Calculated properties

[r2SCAN with spin–orbit coupling] Cd2SeTe2Zn (Cmc21), n-type conduction: Seebeck coefficient at 600 K (doping 1e+18 per cm³) = -298 μV/K, Seebeck coefficient at 600 K (doping 1e+19 per cm³) = -127 μV/K
[HSE06 with spin–orbit coupling] Ca2Ge (Pnma), n-type conduction: Seebeck coefficient at 600 K (doping 1e+18 per cm³) = -502 μV/K, Seebeck coefficient at 600 K (doping 1e+19 per cm³) = -312 μV/K, Seebeck coefficient at 600 K (doping 1e+20 per cm³) = -169 μV/K, Seebeck coefficient at 600 K (doping 1e+21 per cm³) = -76 μV/K
[HSE06 with spin–orbit coupling] vacancy-ordered double perovskite Cl6Cs2Pt (Fm-3m), holes (remark: The holes are so heavy that they may hop rather than move in bands, which the calculation assumes): Seebeck coefficient at 600 K (doping 1e+18 per cm³) = 773 μV/K, Seebeck coefficient at 600 K (doping 1e+19 per cm³) = 575 μV/K, Seebeck coefficient at 600 K (doping 1e+20 per cm³) = 376 μV/K, Seebeck coefficient at 600 K (doping 1e+21 per cm³) = 171 μV/K
[r2SCAN with spin–orbit coupling] CFN2Y (P21/m), holes: Seebeck coefficient at 600 K (doping 1e+18 per cm³) = 684 μV/K, Seebeck coefficient at 600 K (doping 1e+19 per cm³) = 486 μV/K, Seebeck coefficient at 600 K (doping 1e+20 per cm³) = 293 μV/K, Seebeck coefficient at 600 K (doping 1e+21 per cm³) = 142 μV/K
[HSE06 with spin–orbit coupling] GeNiZr (Pnma), n-type conduction: Seebeck coefficient at 600 K (doping 1e+18 per cm³) = -30 μV/K, Seebeck coefficient at 600 K (doping 1e+19 per cm³) = -30 μV/K, Seebeck coefficient at 600 K (doping 1e+20 per cm³) = -37 μV/K, Seebeck coefficient at 600 K (doping 1e+21 per cm³) = -72 μV/K
[HSE06 with spin–orbit coupling] BiLiSr (Pnma), holes: Seebeck coefficient at 600 K (doping 1e+18 per cm³) = 393 μV/K, Seebeck coefficient at 600 K (doping 1e+19 per cm³) = 236 μV/K, Seebeck coefficient at 600 K (doping 1e+20 per cm³) = 98 μV/K
[r2SCAN with spin–orbit coupling] BiAlO3 (Pmc21), holes: Seebeck coefficient at 600 K (doping 1e+18 per cm³) = 578 μV/K, Seebeck coefficient at 600 K (doping 1e+19 per cm³) = 382 μV/K, Seebeck coefficient at 600 K (doping 1e+20 per cm³) = 204 μV/K, Seebeck coefficient at 600 K (doping 1e+21 per cm³) = 120 μV/K
[r2SCAN with spin–orbit coupling] antiperovskite AsMg3N, n-type conduction: Seebeck coefficient at 600 K (doping 1e+18 per cm³) = -592 μV/K, Seebeck coefficient at 600 K (doping 1e+19 per cm³) = -395 μV/K, Seebeck coefficient at 600 K (doping 1e+20 per cm³) = -208 μV/K, Seebeck coefficient at 600 K (doping 1e+21 per cm³) = -70 μV/K